Within r²SCAN with HSE06 band edges, V_S in CaCuSF (P4/nmm, #129) (at the defect's most favorable μ limit) (remark: further charges may be stable) is found to have a formation energy (EF = Eg/2) of 2.28 eV. Within r²SCAN+rVV10 with HSE06 band edges, interstitial In in wurtzite InAs (P63mc) (in the growth that favours it most) (remark: further charges may be stable) is found to have a formation energy (EF = Eg/2) of 1.43 eV. Al_i in Lu3Al5O12 (Ia-3d, #230) (at the defect's most favorable μ limit) was studied in r²SCAN with HSE06 band edges (remark: further charges may be stable), where its formation energy (EF = Eg/2) equals 2.00 eV. Within r²SCAN with HSE06 band edges, Li_i in CaF2 (Pnma, #62) (at the defect's most favorable μ limit) (remark: further charges may be stable) is found to have a formation energy (EF = Eg/2) of -0.84 eV.